Computed values

r2SCAN gives Ga2Pd3Ca2 (space group C2/m) an unscreened Drude plasma energy of 4.35 eV, a lowest principal unscreened plasma frequency of 3.22 eV, a lowest volume plasmon energy E_p of 11.27 eV, a plasmonic FOM (−Re ε/Im ε) at 633 nm of 0.52, a fraction of incident sunlight absorbed by an opaque specimen of 39 % and a T_lum (film thickness 10 nm) of 40 %.
r2SCAN+rVV10 gives La4AsSe3 (space group I4/mmm) an unscreened Drude plasma energy of 4.75 eV, a lowest principal unscreened plasma frequency of 4.51 eV, a lowest volume plasmon energy E_p of 1.77 eV, a width of the transparent region above the plasmon frequency of 0.00 eV, a fraction of incident sunlight absorbed by an opaque specimen of 52 % and a T_lum (film thickness 10 nm) of 70 %.
r2SCAN gives Sn2Pd9Ta (space group P4/mmm) an unscreened Drude plasma energy of 2.31 eV, a lowest principal unscreened plasma frequency of 1.58 eV, a plasmonic FOM (−Re ε/Im ε) at 633 nm of 0.09, a fraction of incident sunlight absorbed by an opaque specimen of 38 %, a T_lum (film thickness 10 nm) of 14 % and a spectral extent of optical hyperbolicity of 0.00 eV.
r2SCAN gives LuRh3B2 (space group P6/mmm) an unscreened Drude plasma energy of 4.90 eV, a lowest principal unscreened plasma frequency of 2.84 eV, a lowest volume plasmon energy E_p of 12.97 eV, a plasmonic FOM (−Re ε/Im ε) at 633 nm of 0.07, a fraction of incident sunlight absorbed by an opaque specimen of 40 % and a T_lum (film thickness 10 nm) of 29 %.
r2SCAN predicts that Pd2ScY2 (space group P4/mbm) has an unscreened Drude plasma energy of 2.44 eV, a lowest principal unscreened plasma frequency of 2.00 eV, a lowest volume plasmon energy E_p of 10.68 eV, a plasmonic FOM (−Re ε/Im ε) at 633 nm of 0.36, a fraction of incident sunlight absorbed by an opaque specimen of 41 % and a T_lum (film thickness 10 nm) of 32 %.
r2SCAN predicts that Cu5NiSc6 (space group Cmmm) has an unscreened Drude plasma energy of 4.71 eV, a lowest principal unscreened plasma frequency of 4.41 eV, a lowest volume plasmon energy E_p of 13.11 eV, a plasmonic FOM (−Re ε/Im ε) at 633 nm of 0.35, a fraction of incident sunlight absorbed by an opaque specimen of 39 % and a T_lum (film thickness 10 nm) of 52 %.
r2SCAN predicts that ScPdAl (space group P-62m) has an unscreened Drude plasma energy of 3.93 eV, a lowest principal unscreened plasma frequency of 3.19 eV, a lowest volume plasmon energy E_p of 12.28 eV, a plasmonic FOM (−Re ε/Im ε) at 633 nm of 0.07, a fraction of incident sunlight absorbed by an opaque specimen of 41 % and a T_lum (film thickness 10 nm) of 24 %.
r2SCAN predicts that Sn3In4Ca2 (space group C2/m) has an unscreened Drude plasma energy of 5.44 eV, a lowest principal unscreened plasma frequency of 4.15 eV, a lowest volume plasmon energy E_p of 11.84 eV, a plasmonic FOM (−Re ε/Im ε) at 633 nm of 0.93, a fraction of incident sunlight absorbed by an opaque specimen of 23 % and a T_lum (film thickness 10 nm) of 17 %.
r2SCAN predicts that AlNi12As3 (space group P4/mmm) has an unscreened Drude plasma energy of 2.65 eV, a lowest principal unscreened plasma frequency of 2.00 eV, a lowest volume plasmon energy E_p of 18.77 eV, a plasmonic FOM (−Re ε/Im ε) at 633 nm of 0.57, a fraction of incident sunlight absorbed by an opaque specimen of 36 % and a T_lum (film thickness 10 nm) of 21 %.
r2SCAN+rVV10 predicts that La4SiAsSe2 (space group P2/m) has an unscreened Drude plasma energy of 3.25 eV, a lowest volume plasmon energy E_p of 0.89 eV, a width of the transparent region above the plasmon frequency of 0.00 eV, a fraction of incident sunlight absorbed by an opaque specimen of 67 %, a T_lum (film thickness 10 nm) of 55 % and a spectral extent of optical hyperbolicity of 0.00 eV.
r2SCAN gives La4Y3ScS8 (space group R-3m) an unscreened Drude plasma energy of 5.17 eV, a lowest principal unscreened plasma frequency of 5.11 eV, a lowest volume plasmon energy E_p of 12.18 eV, a plasmonic FOM (−Re ε/Im ε) at 633 nm of 1.9, a fraction of incident sunlight absorbed by an opaque specimen of 32 % and a T_lum (film thickness 10 nm) of 75 %.
r2SCAN predicts that In3AuMg12 (space group P4/mmm) has an unscreened Drude plasma energy of 6.64 eV, a lowest principal unscreened plasma frequency of 5.82 eV, a lowest volume plasmon energy E_p of 11.30 eV, a plasmonic FOM (−Re ε/Im ε) at 633 nm of 2.0, a fraction of incident sunlight absorbed by an opaque specimen of 16 % and a T_lum (film thickness 10 nm) of 22 %.